DFT results

amorphous La₂₅.₃Sr₁₈.₃O₅₆.₃
functional: r2SCAN+rVV10
remark: a learned potential made the glass
vibrational entropy (300 K): 3.42 k_B per atom
zero-point energy (ZPE): 44.6 meV per atom

Au₂PdCa₈ [C2/m]
functional: r2SCAN
energy above the convex hull: 53 meV per atom
cohesive energy of the solid: 2.98 eV/atom
D(EF): 0.63 per eV per atom
γ_band: 16.2 mJ/(mol K²)
density: 3.60 g/cm³
DFT+SOC formation energy: -0.473 eV/atom

Ti₂Cl₃Br₃ [Amm2], +3% biaxial strain in the (010) plane, other dimensions held
functional: PBEsol+DMFT
Sommerfeld coefficient: 44.624 mJ/(mol K²)

NpAg₃Cl₈ [R-3m]
functional: r2SCAN+rVV10
energy above the convex hull: 26 meV per atom
cohesive energy of the solid: 3.35 eV/atom
D(EF): 0.69 per eV per atom
γ_band: 19.6 mJ/(mol K²)
density: 4.62 g/cm³
DFT+SOC formation energy: -1.268 eV/atom

MgSc2Rh [P4mm], at 6 GPa
functional: PBEsol+DMFT
Sommerfeld coefficient: 14.852 mJ/(mol K²)

BiSnCa [Cmcm]
functional: r2SCAN+rVV10
energy above the convex hull: 72 meV per atom
cohesive energy of the solid: 3.30 eV/atom
D(EF): 0.50 per eV per atom
γ_band: 3.51 mJ/(mol K²)
density: 7.09 g/cm³
DFT+SOC formation energy: -0.552 eV/atom

AgBaF₄ [Cmcm]
functional: r2SCAN
energy above the convex hull: 64 meV per atom
cohesive energy of the solid: 4.10 eV/atom
D(EF): 0.26 per eV per atom
γ_band: 3.60 mJ/(mol K²)
density: 5.26 g/cm³

La3Au5Si2 [Cm]
functional: PET-MAD, harmonic, on a structure that the potential relaxed and DFT didn't
upper-to-lower edge frequency ratio of the lowest phonon band gap (machine-learning potential, 1 if no gap): 1.44
zero-point energy from a machine-learned potential: 21.2 meV per atom
vibrational entropy at 298 K from a machine-learning potential: 451 J/(mol K)

Zn₄Au₂Pd₃ [C2/m]
functional: r2SCAN
energy above the convex hull: 45 meV per atom
cohesive energy of the solid: 3.19 eV/atom
D(EF): 0.27 per eV per atom
γ_band: 5.67 mJ/(mol K²)
density: 12.19 g/cm³
DFT+SOC formation energy: -0.415 eV/atom

InPd₄Y₅ [P4/mmm]
functional: r2SCAN
energy above the convex hull: 37 meV per atom
cohesive energy of the solid: 4.77 eV/atom
D(EF): 0.54 per eV per atom
γ_band: 12.6 mJ/(mol K²)
density: 7.29 g/cm³

CrVO4-type VPO4 [Cmcm]
functional: r2SCAN+U
CV at 50 K: 7.2 J/(mol K)
CV at 100 K: 30.0 J/(mol K)
CV at 200 K: 70.2 J/(mol K)
CV at 298 K: 94.8 J/(mol K)
CV at 600 K: 129.0 J/(mol K)
CV at 1000 K: 141.0 J/(mol K)

A15 AlV₃
functional: r2SCAN
cohesive energy of the solid: 4.58 eV/atom
D(EF): 0.90 per eV per atom
γ_band: 8.52 mJ/(mol K²)
density: 5.26 g/cm³

Pt₂Rh₃Y₈ [Cmmm]
functional: r2SCAN
energy above the convex hull: 55 meV per atom
cohesive energy of the solid: 5.50 eV/atom
D(EF): 0.84 per eV per atom
γ_band: 25.9 mJ/(mol K²)
density: 7.30 g/cm³
DFT+SOC formation energy: -0.839 eV/atom

MgSc₃N [P2₁/m]
functional: r2SCAN
energy above the convex hull: 73 meV per atom
cohesive energy of the solid: 4.54 eV/atom
D(EF): 0.59 per eV per atom
γ_band: 6.90 mJ/(mol K²)
density: 3.00 g/cm³

Mn5Si3-type Ti₅Si₃
functional: r2SCAN
energy above the convex hull: 0.0 meV per atom
cohesive energy of the solid: 5.48 eV/atom
D(EF): 0.49 per eV per atom
γ_band: 9.20 mJ/(mol K²)
density: 4.38 g/cm³
expt.: density 4.3 g/cm³

Fe2AsP [Pmc21]
functional: r2SCAN
energy above the convex hull: 50 meV per atom
cohesive energy of the solid: 4.13 eV/atom
D(EF): 0.09 per eV per atom
γ_band: 0.84 mJ/(mol K²)
density: 7.14 g/cm³

Co₃Hf₂Y [P4/mmm]
functional: PBEsol+DMFT
Sommerfeld coefficient: 23.424 mJ/(mol K²)

Zr3Co2Ge4 [C2/m]
functional: r2SCAN
energy above the convex hull: 30 meV per atom
cohesive energy of the solid: 5.30 eV/atom
D(EF): 0.26 per eV per atom
γ_band: 5.40 mJ/(mol K²)
density: 7.66 g/cm³

ScY₃O₆ [R-3]
functional: r2SCAN
vibrational entropy at 50 K: 8 J/(mol K)
vibrational entropy at 100 K: 37 J/(mol K)
vibrational entropy at 200 K: 117 J/(mol K)
vibrational entropy at 298 K: 189 J/(mol K)
vibrational entropy at 600 K: 342 J/(mol K)
vibrational entropy at 1000 K: 465 J/(mol K)

VPa₃Li₃Se₈ [R-3m]
functional: r2SCAN
energy above the convex hull: 38 meV per atom
cohesive energy of the solid: 4.72 eV/atom
D(EF): 0.49 per eV per atom
γ_band: 17.2 mJ/(mol K²)
density: 6.33 g/cm³
DFT+SOC formation energy: -1.470 eV/atom

L12 Ir₃V
functional: PBEsol+DMFT
Sommerfeld coefficient: 5.552 mJ/(mol K²)

Al₂B₃N₄P [Imm2]
functional: PBEsol
lowest zone-centre optic mode frequency (negative when imaginary): 210.6 1/cm
linear CTE α_avg (300 K): 3.143 10⁻⁶/K
Grüneisen coefficient at a temperature of 300 K: 0.865
Cp at room temperature: 136.7 J/(mol K)
entropy at 298.15 K: 89.88 J/(mol K)

perovskite MnNdO₃
functional: r2SCAN+U
CV at 50 K: 14.0 J/(mol K)
CV at 100 K: 40.0 J/(mol K)
CV at 200 K: 80.5 J/(mol K)
CV at 298 K: 100.0 J/(mol K)
CV at 600 K: 117.5 J/(mol K)
CV at 1000 K: 122.0 J/(mol K)

SnAuPdRh [Pmmm]
functional: r2SCAN
energy above the convex hull: 47 meV per atom
cohesive energy of the solid: 4.36 eV/atom
D(EF): 0.30 per eV per atom
γ_band: 2.84 mJ/(mol K²)
density: 13.3 g/cm³
DFT+SOC formation energy: -0.305 eV/atom

Cu3SbS4 [P-43m]
functional: r2SCAN
energy above the convex hull: 18 meV per atom
cohesive energy of the solid: 3.56 eV/atom
D(EF): 0.21 per eV per atom
γ_band: 3.92 mJ/(mol K²)
density: 4.72 g/cm³
DFT+SOC formation energy: -0.305 eV/atom
expt.: Cu3SbS4 (I-42m): formation enthalpy -200 kJ/mol (298 K, EMF); Cu3SbS4 (famatinite, I-42m): density 4.687 g/cm³ (298 K, mineral, pycnometric)

Al₃ZnZr₁₂ [P4/mmm]
functional: r2SCAN
energy above the convex hull: 6 meV per atom
cohesive energy of the solid: 5.30 eV/atom
D(EF): 0.80 per eV per atom
γ_band: 30.2 mJ/(mol K²)
density: 6.18 g/cm³

Al₈SbAs₇ [F-43m]
functional: r2SCAN
vibrational entropy at 50 K: 40 J/(mol K)
vibrational entropy at 100 K: 131 J/(mol K)
vibrational entropy at 200 K: 306 J/(mol K)
vibrational entropy at 298 K: 438 J/(mol K)
vibrational entropy at 600 K: 699 J/(mol K)
vibrational entropy at 1000 K: 899 J/(mol K)

Hf₄ZnC₂Bi [P-6m2]
functional: r2SCAN
energy above the convex hull: 74 meV per atom
cohesive energy of the solid: 6.18 eV/atom
D(EF): 0.44 per eV per atom
γ_band: 8.40 mJ/(mol K²)
density: 12.22 g/cm³
DFT+SOC formation energy: -0.618 eV/atom

V₃B₄ [Immm]
functional: r2SCAN
isobaric heat capacity at room temperature: 113.4 J/(mol K)
heat capacity per unit mass at room temperature: 0.579 kJ/(kg K)
Cel: 2.1 J/(mol K)
expt.: heat capacity 119.01 J/(mol K) (298 K)

Ru₃Ta [P6₃/mmc]
functional: PBEsol+DMFT
Sommerfeld coefficient: 14.288 mJ/(mol K²)

Al₃NiSr [Pnma]
functional: r2SCAN
energy above the convex hull: 64 meV per atom
cohesive energy of the solid: 3.85 eV/atom
D(EF): 0.38 per eV per atom
γ_band: 4.45 mJ/(mol K²)
density: 3.97 g/cm³

Mg₂TeSe [Cm]
functional: r2SCAN+rVV10
vibrational entropy at 50 K: 22.0 J/(mol K)
vibrational entropy at 100 K: 53.6 J/(mol K)
vibrational entropy at 200 K: 104.8 J/(mol K)
vibrational entropy at 298 K: 140.4 J/(mol K)
vibrational entropy at 600 K: 207.6 J/(mol K)
vibrational entropy at 1000 K: 258.0 J/(mol K)